First-principles data

| Formula | Symmetry | Method | Volume of the unit cell [Å³] | Number of atoms in the cell |
|---|---|---|---|---|
| Ir8Ni3 intermetallic | C2/m | PET-MAD-S 1.6 (machine-learned potential) | 293.0 | 22 |